DFT results

At the r2SCAN+rVV10 level, KSr2LaTe4 (P2/m) shows an average Bader volume per K atom of 20.4 Å3, an average Bader volume per Sr atom of 20.8 Å3, an average Bader volume per La atom of 24.4 Å3 and an average Bader volume per Te atom of 52.5 Å3. According to r2SCAN+rVV10, melt-quenched amorphous SnO2-SiO2-In2O3 (32.3 mol% SiO2 and 7.5 mol% In2O3, balance SnO2) (remark: a learned potential made the glass) has a Cahill minimum lattice thermal conductivity at 300 K of 0.93 W/m-K, a Cahill–Pohl κ_min in the high-temperature limit of 1.0 W/m-K, a longitudinal acoustic (LA) sound velocity vLA of 4.98 km/s and a transverse speed of sound of 2.70 km/s. According to DFT (r2SCAN), HfAuAl2 (P4/mmm, #123) has an E_form of -0.53 eV per atom. At the r2SCAN+rVV10 level, Ba8Bi5S (I-4, #82) shows a number of 3p electrons per sulfur atom in filled states of 5.4 and a DOS-weighted average of E − EF over occupied S 3p states of -2.48 eV. At the hybrid DFT (HSE06) level, antisite Mg on the W sublattice (MgW) in cubic double perovskite Ba2MgWO6 shows an ε(0/-) − Ev of 1.18 eV, an Ec − ε(0/-) of 3.14 eV, an ε(-/3-) − Ev of 1.66 eV, an Ec − ε(-/3-) of 2.66 eV, an ε(3-/4-) − Ev of 2.12 eV and an Ec − ε(3-/4-) of 2.19 eV. At the HSE06+D3(BJ) level, Cl substituting for Te (Cl_Te) (site 3 of 4) in Mo3VS4Te4 (Pm, #6) (1 of 8 replaced) shows a density of electronic states g(E) within roughly 0.4 eV on either side of the Fermi level of 0.239 states/eV per atom. At the r2SCAN with HSE06 band edges level, C on O's site in Zr2ON2 (P1) (site 1a at 0.29 0.3 0.82, in the growth that favours it most) (remark: further charges may be stable) shows an E_form at the VBM (q = +1) of 2.46 eV, an E_form at the VBM (q = 0) of 4.23 eV and an E_form at the VBM (q = -1) of 5.52 eV. According to r2SCAN with HSE06 band edges, CdSe(000-1) with a Cd overlayer (remark: this method failed a lab check: a barrier's change between two contacts on one III–V crystal; this method failed a lab check: a barrier's change between two nitrides or other such compounds on Si or Ge) has an Ec − EF at the interface of 0.31 eV and an EF − Ev at the interface of 1.10 eV. According to hybrid DFT (HSE06), ordered CdAs0.5P0.5 (P2_1/c, #14) has a calculated electronic band gap of 0.90 eV. At the DFT (r2SCAN) level, CsNO3 (Pmmn) shows a formation energy relative to the convex hull of 0.0 meV/atom, a crystal binding energy relative to isolated atoms of 3.87 eV per atom and a ρ of 3.69 g/cm³. As measured, CsNO3 (P31) has a density of 3685 kg/m³ (298 K). At the r2SCAN+rVV10 level, a TaP(101)/Al4C3(0001) junction shows a shortest distance across the interface of 2.42 angstrom and an interface dipole of 1.31 eV. At the r2SCAN+rVV10 level, a Bi4Ge3O12(100)/cubic GaN(100) junction shows a work of separation (WoS) of 2.99 J/m^2 and a shortest distance across the interface of 1.81 angstrom.